{"formula": "sulvanite-type copper tantalum selenide (Cu3TaSe4)", "xc": "r²SCAN", "molar heat capacity at constant volume at 50 K [J/(mol K)]": 68.0, "molar heat capacity at constant volume at 100 K [J/(mol K)]": 135.2, "molar heat capacity at constant volume at 200 K [J/(mol K)]": 178.4, "molar heat capacity at constant volume at 298 K [J/(mol K)]": 189.6, "molar heat capacity at constant volume at 600 K [J/(mol K)]": 196.8, "molar heat capacity at constant volume at 1000 K [J/(mol K)]": 198.4}
{"formula": "orthorhombic Pd6Au5In intermetallic", "sg": "Cmmm", "xc": "r²SCAN", "energy above hull (E_hull) [meV/atom]": 1, "cohesive energy per atom [eV/atom]": 3.92, "electronic density of states at the Fermi level N(EF) [per eV per atom]": 0.28, "γ_bare [mJ/(mol K²)]": 7.9, "crystal density [g/cm3]": 14.7, "spin-orbit-corrected formation energy per atom [eV/atom]": -0.248}
{"formula": "C16 Zr2Ni", "sg": "I4/mcm", "experiment": "band gap = 0 eV (a metal, no gap), Sommerfeld coefficient = 14.55 mJ/(mol K²) (CuAl2 type)", "xc": "PBEsol+DMFT at 600 K with a fixed double counting, paramagnetic", "Eg (DMFT, paramagnetic) [eV]": 0.0, "DMFT mass enhancement 1/Z": 1.04, "γ_DMFT per f.u. [mJ/(mol K²)]": 7.7, "highest DMFT-calculated instantaneous local moment along the quantization axis [μ_B]": 1.04, "largest long-lived local moment of the paramagnet along a single axis from dynamical mean-field theory [μ_B]": 0.03}
{"formula": "RhCoZnSn", "sg": "F-43m", "xc": "PBEsol+DMFT", "linear specific heat coefficient γ [mJ/(mol K²)]": 11.708}